Q: What does r²SCAN give for SrY2MnN4 (Cmcm)?
A: The DOS at the Fermi level is 0.11 per eV per atom.